Task: estimate the PBEsol+DMFT result for a thin film exposing the (110) face of Ir4Co5 (slab thickness ca. 11 Å, Miller indices {100} in the underlying cubic lattice, Ru substitution at the outermost Co positions).
Answer: Sommerfeld coefficient γ 52.038 mJ/(mol K²)

Q: What does DFT (r2SCAN) give for Nb4AlC2As [#187]?
A: The E_hull is 35 meV per atom, the cohesive energy is 6.57 eV atom⁻¹, the density of states at the Fermi level is 0.36 per eV per atom, the Sommerfeld parameter γ from the bare DOS at EF is 6.88 mJ/(mol K²) and the theoretical density is 7.11 g cm⁻³.

Task: estimate the r²SCAN+U result for MnNbVO6 [#8].
Answer: heat capacity at 50 K and constant volume 25.2 J/(mol K), heat capacity at 100 K and constant volume 72.9 J/(mol K), heat capacity at 200 K and constant volume 135.0 J/(mol K), heat capacity at 298 K and constant volume 168.3 J/(mol K), heat capacity at 600 K and constant volume 205.2 J/(mol K) and heat capacity at 1000 K and constant volume 216.9 J/(mol K)

Task: estimate the DFT (r2SCAN) result for GdCoSi [#129].
Answer: vibrational entropy at 50 K 7.8 J/(mol K), vibrational entropy at 100 K 27.0 J/(mol K), vibrational entropy at 200 K 61.8 J/(mol K), vibrational entropy at 298 K 87.3 J/(mol K), vibrational entropy at 600 K 136.8 J/(mol K) and vibrational entropy at 1000 K 174.3 J/(mol K)